Computed values

InSnSiN3 (space group Pna21, No. 33) by r2SCAN+rVV10 -> unit-cell volume (24 atoms) 370.3 Å³
SrMg2N2 (space group P-3m1, No. 164) by PET-OMat-S (machine-learned potential) -> unit-cell volume (Z = 1) 73.59 Å³, volume per atom 14.72 Å³
NaV2O4 (space group C2/c, No. 15) by MS2 -> unit-cell volume 328.2 Å³, number of atoms in the cell 28
Co3Ni (space group P63/mmc) by EAM (force field) -> unit-cell volume 88.68 Å³, number of atoms in the cell 8, volume per atom 11.08 Å³
SiGe (space group P-6m2, No. 187) by GFN1-xTB (tight binding) -> unit-cell volume 92.72 Å³, number of atoms in the cell 4
Mg2CdHg2Te5 (space group F222) by DFT (r2SCAN) -> unit-cell volume (40 atoms) 1390 Å³
GaAlPSb (space group Pmm2, No. 25) by MS2 -> unit-cell volume 97.24 Å³, number of formula units Z 1
CsAuS2 (space group Cmcm) by DFT (PBEsol) -> unit-cell volume 587.6 Å³, number of atoms in the cell 16
Pb5S3SeTe (space group R3m) by PET-OMat-S (machine-learned potential) -> unit-cell volume (hexagonal axes) 876.1 Å³, number of formula units Z 3
In2GaP2Sb (space group I-4m2) by r2SCAN+rVV10 -> unit-cell volume (Z = 2) 315.4 Å³, volume per atom 26.28 Å³
ZnS (zinc(II) sulfide) (space group P3m1, No. 156) by PET-OMat-S+D3(BJ) (machine-learned potential) -> unit-cell volume (20 atoms) 389.2 Å³
BaYbSn (space group Pnma, No. 62) by DFT (PBE) -> unit-cell volume (Z = 4) 452.0 Å³
Ag9Cu (space group P4/mmm) by PET-OMAD-S (machine-learned potential) -> unit-cell volume 160.9 Å³, number of formula units Z 1
KInO2 (space group P63/mmc, No. 194) by SevenNet-0 (machine-learned potential) -> unit-cell volume 121.0 Å³, number of atoms in the cell 8
CeHg (space group Pm-3m, No. 221) by DFT (r2SCAN) -> unit-cell volume (Z = 1) 55.18 Å³
FeAl2B2 (space group Fmmm) by DFT (r2SCAN) -> unit-cell volume 213.2 Å³, number of formula units Z 4